Calculated properties

formula & symmetry & system & experiment & method & remark & result \\
\hline
Y$_3$Zn$_{11}$ & Immm & - & - & r2SCAN & - & free-carrier plasma energy without interband screening 4.23 eV; minimum Drude plasma frequency over polarization directions 3.63 eV; lowest plasmon frequency 13.23 eV; −ε$_1$/ε$_2$ at 633 nm 0.46; absorptance averaged over the solar spectrum in the opaque limit 36 %; luminous transmittance of a 10 nm thick film 24 % \\
ZnNiMnO(PO$_4$)$_2$ & Pnma & - & - & r²SCAN+U & - & energy above the convex hull 50 meV/atom; density 4.03 g/cc \\
Bi$_2$Sn$_6$Se$_9$ & Cmcm & - & Bi2Sn6Se9 (orthorhombic): density = 6.51 g/cm³ (calculated from X-ray cell) & r²SCAN+rVV10 & - & energy above the convex hull 34 meV/atom; cohesive energy 3.39 eV atom⁻¹; density 6.50 g/cc; formation energy per atom including spin-orbit coupling -0.399 eV atom⁻¹ \\
MgZn$_4$SeTe$_4$ & Imm2 & [001] axis strained by +2.4%, remaining dimensions unchanged & - & M06-SX & - & calculated direct band gap 2.232 eV \\
MgZr$_7$O$_{15}$ & P$\bar{1}$ & temperature: 300 & - & Boltzmann equation in PET-MAD, on a structure that the potential relaxed and DFT didn't & - & ratio of coherences' conductivity κ$_C$ to total lattice thermal conductivity at 300 K (Boltzmann equation, machine-learned force field) 65.19 %; τ$_{4ph}$⁻¹/τ$_{tot}$⁻¹ for heat-carrying phonons at T = 300 K (machine-learned potential, Boltzmann equation) 4.7 %; phonon mean free path at 50% cumulative lattice thermal conductivity at 300 K (BTE, machine-learning potential) 1.6 nm; κ$_{lat}$ (a axis, 300 K, MLIP-BTE) 1.87 W/(m·K); MLIP-BTE κ$_l$ ∥ b at 300 K 1.72 W/(m·K); lattice thermal conductivity κ$_L$ in the c direction at 300 K from the phonon BTE with a machine learning interatomic potential 1.73 W/(m·K) \\
Fe3NiB2 & Fmm2 & - & - & r2SCAN & - & site-projected magnetic moment of Ni 0.50 μ_B; site-projected magnetic moment of B -0.13 μ_B \\
MnFe$_6$In$_4$AlO$_{18}$ & Pnnm & - & - & r²SCAN+U+rVV10 & the magnetic order is undecided & maximum on-site magnetic moment 3.82 μ_B; saturation magnetization 0.00 T; magnetic energy difference ΔE = E$_{other}$ − E$_{FM}$ (lowest-energy other order) -205 meV per magnetic atom \\
Mg$_2$CoNb$_2$O$_8$ & C2/c & - & - & HSE06, on the structure from r²SCAN+U & - & electronic dielectric constant 4.14 \\
Sr$_2$Cu & Pnnm & same cell size and shape as Sr$_2$Au & - & HISS & without LO-TO splitting & top zone-centre optical mode 127 cm-1 \\
SrMn$_2$F$_6$ & P$\bar{3}$1m & - & - & HSE06 & - & largest sphere-integrated Mn moment magnitude 4.28 μ_B \\
PdCuAl$_2$ & Fm$\bar{3}$m & Ni-for-Pd substitution, 1 of 8 replaced & - & WC & - & density of states within about 0.4 eV of the Fermi energy 0.208 states/eV per atom \\
Ir$_4$Ni & R$\bar{3}$m & biaxial ε$_∥$ = -1%, (0001) plane & - & HSE06 & - & V/N 13.2 Å³/atom \\